crystal, symmetry, system, theory, result, experiment
monoclinic Ni2Sb2Te5, Cm, -, "PET-MAD, harmonic, on a structure that the potential relaxed and DFT didn't", upper edge divided by lower edge of the lowest-frequency gap in the phonon spectrum computed with a machine-learning force field (1 without a gap) 1.24; ZPE (MLIP) 21.0 meV atom⁻¹; MLIP vibrational entropy S_vib at 298 K 393.3 J/(mol K), -
monoclinic TiRhInO5, P2_1/c, -, "PET-MAD, harmonic, on a structure that the potential relaxed and DFT didn't", upper edge divided by lower edge of the lowest-frequency gap in the phonon spectrum computed with a machine-learning force field (1 without a gap) 1.03; ZPE (MLIP) 68.1 meV atom⁻¹; MLIP vibrational entropy S_vib at 298 K 149.6 J/(mol K), -
Ca2FeMo3O12, I41/a, element: Fe, "a learned potential, harmonic, on a structure that the potential relaxed and DFT didn't", upper edge divided by lower edge of the lowest-frequency gap in the phonon spectrum computed with a machine-learning force field (1 without a gap) 1.6; ZPE (MLIP) 69.5 meV atom⁻¹; MLIP vibrational entropy S_vib at 298 K 376 J/(mol K); iron phonon band centre from a machine-learned interatomic potential 120 cm⁻¹, -
SnZr2C MAX phase, -, element: C, "a learned potential, harmonic, on a structure that the potential relaxed and DFT didn't", "upper edge divided by lower edge of the lowest-frequency gap in the phonon spectrum computed with a machine-learning force field (1 without a gap) 1.98; ZPE (MLIP) 49.5 meV atom⁻¹; MLIP vibrational entropy S_vib at 298 K 104.8 J/(mol K); carbon phonon band centre from a machine-learned interatomic potential 548 cm⁻¹; 1D u_rms (C, 298 K, ML potential) 0.065 Å", -
rhombohedral SiO2, R-3c, -, "a learned potential, harmonic, on a structure that the potential relaxed and DFT didn't", upper edge divided by lower edge of the lowest-frequency gap in the phonon spectrum computed with a machine-learning force field (1 without a gap) 1.25; ZPE (MLIP) 107.2 meV atom⁻¹; MLIP vibrational entropy S_vib at 298 K 38.1 J/(mol K), "SiO2 (α-quartz, P3121): standard entropy 41.5 J/(mol K) (298.15 K)"
orthorhombic Sn4Pd, Ccce, -, "a learned potential, harmonic, on a structure that the potential relaxed and DFT didn't", upper edge divided by lower edge of the lowest-frequency gap in the phonon spectrum computed with a machine-learning force field (1 without a gap) 1; ZPE (MLIP) 19.4 meV atom⁻¹; MLIP vibrational entropy S_vib at 298 K 222.0 J/(mol K), -
Mg3Zn12GeSe16, I-43m, element: Ge, "a learned potential, harmonic, on a structure that the potential relaxed and DFT didn't", "upper edge divided by lower edge of the lowest-frequency gap in the phonon spectrum computed with a machine-learning force field (1 without a gap) 1.24; ZPE (MLIP) 29.9 meV atom⁻¹; MLIP vibrational entropy S_vib at 298 K 1155 J/(mol K); germanium phonon band centre from a machine-learned interatomic potential 140 cm⁻¹; 1D u_rms (Ge, 298 K, ML potential) 0.155 Å", -
monoclinic WNa4Se4S, P2_1/c, -, "PET-MAD, harmonic, on a structure that the potential relaxed and DFT didn't", upper edge divided by lower edge of the lowest-frequency gap in the phonon spectrum computed with a machine-learning force field (1 without a gap) 1.04; ZPE (MLIP) 25.9 meV atom⁻¹; MLIP vibrational entropy S_vib at 298 K 418 J/(mol K), -